When VS2 in P-3m1 is calculated with r²SCAN+rVV10, the unit cell volume is 51.31 Å³ and the number of atoms in the cell is 3.
We ran DFT-PBEsol on HfCdN<sub>2</sub> in P3m1 and found that its unit cell volume (Z = 1) is 53.61 Å³ and its volume per atom is 13.40 Å³.
When GaAlSb2 in P3m1 is calculated with DFT (LDA), the unit cell volume (4 atoms) is 113.9 Å³.
We ran DFT-r2SCAN on zinc-blende aluminum monophosphide and found that its unit cell volume is 164.5 Å³ and its number of formula units Z is 4.